Pt4Cu4Au5 [I4/m] was studied in r2SCAN meta-GGA, where its Fermi-level DOS including spin-orbit effects equals 0.39 per eV per atom.

Within r2SCAN meta-GGA, Li6MgPb2 [P-3m1, trigonal] is found to have a Fermi-level DOS including spin-orbit effects of 0.21 per eV per atom.

Within r2SCAN meta-GGA, Mo2Pt9Zn [P4/mmm, tetragonal] is found to have a Fermi-level DOS including spin-orbit effects of 0.70 per eV per atom.

Within r2SCAN meta-GGA, PtSb [P21/m, monoclinic] is found to have a Fermi-level DOS including spin-orbit effects of 0.42 per eV per atom.

NbFe2Pt9 [P4/mmm, tetragonal] was studied in r2SCAN meta-GGA, where its Fermi-level DOS including spin-orbit effects equals 0.50 per eV per atom and its cohesive energy with SOC equals 5.58 eV per atom.

Within r2SCAN meta-GGA, HfCu2Ga2 [I4/mmm, tetragonal] is found to have a Fermi-level DOS including spin-orbit effects of 0.34 per eV per atom.

SrAu2InAl [I-4m2, tetragonal] was studied in r2SCAN meta-GGA, where its Fermi-level DOS including spin-orbit effects equals 0.51 per eV per atom.

Ba2Zn2SnSi [P-6m2] was studied in r2SCAN meta-GGA, where its Fermi-level DOS including spin-orbit effects equals 0.21 per eV per atom.

Ca2Pt3AgSn4 [P-4m2, tetragonal] was studied in r2SCAN meta-GGA, where its Fermi-level DOS including spin-orbit effects equals 0.40 per eV per atom.

ScHf3Zr3N8 [R-3m, rhombohedral] was studied in r2SCAN meta-GGA, where its Fermi-level DOS including spin-orbit effects equals 0.13 per eV per atom and its cohesive energy with SOC equals 7.06 eV per atom.